{"formula": "BaAl(BO3)F2", "sg": "P-62c", "case": "V on Al's site", "xc": "DD-RSH-CAM", "(+/2+) level relative to the valence band maximum [eV]": 1.90, "(+/2+) level's depth below the conduction band minimum [eV]": 9.05, "(0/+) level relative to the valence band maximum [eV]": 3.99, "donor ionization energy (0/+) [eV]": 6.96, "acceptor ionization energy (-/0) [eV]": 7.20, "(-/0) level's depth below the conduction band minimum [eV]": 3.75}
{"formula": "InAs₀.₀₆₂₅P₀.₉₃₇₅/In₀.₈₇₅Ga₀.₁₂₅P heterostructure, pseudomorphic on InP(001)", "xc": "HSE06 + spin-orbit coupling", "electron barrier from InAs₀.₀₆₂₅P₀.₉₃₇₅ into In₀.₈₇₅Ga₀.₁₂₅P [eV]": 0.038, "hole barrier from InAs₀.₀₆₂₅P₀.₉₃₇₅ into In₀.₈₇₅Ga₀.₁₂₅P [eV]": -0.003, "calculated energy gap of InAs₀.₀₆₂₅P₀.₉₃₇₅ [eV]": 1.309, "calculated energy gap of In₀.₈₇₅Ga₀.₁₂₅P [eV]": 1.345}
{"formula": "wurtzite-stannite CdLi₂GeS₄", "case": "T/K = 600", "xc": "r²SCAN", "frequency below which phonons contribute 50% of κ_L [1/cm]": 33, "frequency below which phonons contribute 90% of κ_L [1/cm]": 106}
{"formula": "PdLa₅Se₄", "sg": "I4/mmm", "xc": "r2SCAN+rVV10", "number of electrons in occupied 5d states per La atom": 2.1, "barycentre of the filled part of the La 5d band referenced to the Fermi energy [eV]": -2.92, "number of electrons in occupied 4f states per La atom": 0.2, "barycentre of the filled part of the La 4f band referenced to the Fermi energy [eV]": -2.41, "number of electrons in occupied 4d states per Pd atom": 9.2, "barycentre of the filled part of the Pd 4d band referenced to the Fermi energy [eV]": -3.36}
{"formula": "V2O(PO4)", "sg": "I41/amd", "xc": "r2SCAN+U", "mean Bader charge on vanadium atoms [e]": 1.79, "mean Bader charge on phosphorus atoms [e]": 3.91, "mean Bader charge on oxygen atoms [e]": -1.50}
{"formula": "ordered ZnGa₀.₅Al₄.₅", "sg": "P4/mmm", "xc": "r²SCAN", "mean atomic volume [Å³ per atom]": 15.8}
{"formula": "Sn₂AuPtLa", "sg": "P2₁/m", "xc": "r²SCAN", "crystallographic density D_x [g/cm3]": 10.89, "formation energy with respect to competing phases [meV per atom]": -40, "cohesive energy [eV atom⁻¹]": 4.78, "DOS(E_F) [per eV per atom]": 0.34}
{"formula": "SnPd₃Sr₃", "sg": "Cmcm", "xc": "r²SCAN", "imaginary part of the interband dielectric function at 3 eV": 6.9, "imaginary part of the interband dielectric function at 5 eV": 3.7}
{"formula": "Ba2TaNbO6", "sg": "P4/mmm", "case": "1 + 1 superlattice", "xc": "LDA", "electronic density of states near the Fermi level (within about 0.4 eV) [states/eV per atom]": 0.248}
{"formula": "Al₂Zn₂SrGe₂", "sg": "P3̄m1", "xc": "r²SCAN", "incompressibility [GPa]": 55}
{"formula": "AlIr₂Y₃Mg₃", "sg": "P31m", "case": "Co at the Ir position (Co_{Ir}), 1/6 substitution", "xc": "vdW-DF3-opt2", "electronic density of states near the Fermi level (within about 0.4 eV) [states/eV per atom]": 0.658}
{"formula": "ordered Mg₀.₂₅Zn₀.₇₅O", "sg": "P4̄3m", "case": "at p = 6 GPa", "xc": "PBEsol", "min. optical phonon freq. at Γ (imag. as negative) [1/cm]": 118.5, "κ_l,avg (300 K) [W/(m K)]": 30.55, "mean phonon thermal conductivity κ_ph at 300 K, excluding phonon-isotope scattering [W/(m K)]": 33.80}
{"formula": "Ag₃CsSe₂", "sg": "C2/m", "xc": "r2SCAN+rVV10", "V_zz at the Cs nucleus [×10²¹ V/m²]": -5.61, "(V_xx − V_yy)/V_zz at the Cs site": 0.08, "absolute value of the nuclear quadrupole coupling constant of cesium [MHz]": 0.466, "highest ν_NQR(Cs) [MHz]": 0.100}
{"formula": "Rb₂OHBr", "sg": "P2₁/m", "case": "p-type carriers", "xc": "r2SCAN + spin-orbit coupling", "remark": "The holes are so heavy that they may hop rather than move in bands, which the calculation assumes", "peak τ-scaled power factor σS²/τ at 300 K [×10¹⁰ W/(m K² s)]": 10, "peak τ-scaled power factor σS²/τ at 600 K [×10¹⁰ W/(m K² s)]": 8.5, "peak τ-scaled power factor σS²/τ at 900 K [×10¹⁰ W/(m K² s)]": 6.7}
{"formula": "β-Ga₂O₃", "case": "Ge at the Ga position neighboring Si at the Ga position (Ge_{Ga}–Si_{Ga})", "xc": "r²SCAN", "relative energy of the most stable configuration found at 4.34 Å separation (q = +2, closest pair set to zero) [eV]": -0.12}
{"formula": "Sr4As2Te", "sg": "I41/amd", "xc": "r²SCAN", "unit cell dimension a [angstrom]": 9.382, "unit-cell parameter c [angstrom]": 13.24}
{"formula": "BaRh2Zn", "sg": "R-3m", "xc": "r²SCAN", "G [GPa]": 29.1, "elastic modulus (E) [GPa]": 77.9, "lateral contraction ratio ν": 0.34, "crystallographic density D_x [g/cm3]": 7.21, "bulk modulus [GPa]": 74.0, "universal anisotropy index A^U": 5.0}
{"formula": "Rh₃B", "sg": "Imm2", "xc": "r²SCAN", "NN Rh–B separation [angstrom]": 2.10}
{"formula": "Mo₃BaSe₃", "sg": "P6₃/m", "xc": "r²SCAN", "DOS at E_F [per eV per atom]": 0.35}
{"formula": "RuMnCrSb", "sg": "F4̄3m", "xc": "r²SCAN", "imaginary part of the interband dielectric function at 0.5 eV": 23, "imaginary part of the interband dielectric function at 0.75 eV": 18, "imaginary part of the interband dielectric function at 1 eV": 15, "imaginary part of the interband dielectric function at 1.25 eV": 15, "imaginary part of the interband dielectric function at 1.5 eV": 17, "imaginary part of the interband dielectric function at 2 eV": 18}
{"formula": "MgZn2Te3", "sg": "Imm2", "xc": "r2SCAN+rVV10", "incompressibility [GPa]": 47}
{"formula": "SnSr₆O₈", "sg": "Fm3̄m", "xc": "r²SCAN", "number of electrons in occupied 5s states per Sn atom": 0.8, "Sn 5s-band center vs. VBM (occupied states) [eV]": -5.11, "number of electrons in occupied 5p states per Sn atom": 1.0, "Sn 5p-band center vs. VBM (occupied states) [eV]": -2.58, "number of electrons in occupied 2p states per O atom": 5.3, "O 2p-band center vs. VBM (occupied states) [eV]": -0.91}
{"formula": "amorphous La59Si30Al11 oxide", "xc": "r2SCAN+rVV10", "remark": "a learned potential made the glass; this method failed its lab check; its conductivities tend to be low", "κ_AF(300 K) [W/(m K)]": 0.642, "thermal diffusivity coefficient at 300 K [mm²/s]": 0.314}
{"formula": "Zr₇Cu₄S₁₆", "sg": "R3m", "case": "Al at the Zr position (Al_{Zr}), Wyckoff site 3a, x = 0, y = 0, z = 0.81", "xc": "HSE06", "(-/+) level relative to the valence band maximum [eV]": 0.13, "(-/+) level's depth below the conduction band minimum [eV]": 0.96}